Calculated properties

## yttrium cadmium germanide (Y2CdGe2) (space group P4/mbm, No. 127), (110)-oriented surface, terminated by half a layer of Cd over Y
r²SCAN results
work function: 3.72 eV

## niobium silicide (Nb10Si7) (space group P-31m, No. 162), (10-11)-oriented surface, terminated by Nb over Si
r²SCAN results
work function: 3.85 eV

## (011)-oriented Ba3SiO surface (space group Imma, No. 74), terminated by half a layer of Ba over O
r2SCAN+rVV10 results
work function: 2.18 eV

## (001)-oriented Ho2SbO2 surface (space group I4/mmm, No. 139), terminated by Sb over Ho
r²SCAN results
work function: 5.31 eV

## (011)-oriented intermetallic Y2Pt surface (space group Pnma, No. 62)
r²SCAN results
work function: 2.85 eV

## magnesium cobalt silicide (MgCo2Si) (space group P4/mmm, No. 123), (110)-oriented surface, terminated by MgCo2Si over MgCo2Si
r²SCAN results
work function: 4.36 eV

## (110)-oriented intermetallic GdRu2Al10 surface (space group Cmcm, No. 63), terminated by 2 Al over Al
r²SCAN results
work function: 4.31 eV

## (100)-oriented intermetallic La2Au3Ga4Al surface (space group P-4m2, No. 115), terminated by LaAu2Ga2 over LaAuGa2Al
r²SCAN results
work function: 3.95 eV

## (110)-oriented intermetallic Mg3Ru2 surface (space group P4_132, No. 213), terminated by half a layer of Mg over Mg, 2 Mg and 2 Ru
r²SCAN results
work function: 3.53 eV

## (001)-oriented ZrTiSi2Se2 surface (space group P4mm, No. 99), terminated by Se over Ti
r²SCAN results
work function: 5.12 eV

## scandium hafnium germanide (Sc2HfGe3) (space group Cmcm, No. 63), (001)-oriented surface
r²SCAN results
work function: 3.44 eV

## vanadium carbide (V2C) (space group Pnma, No. 62), (100)-oriented surface, terminated by V over C
r²SCAN results
work function: 3.26 eV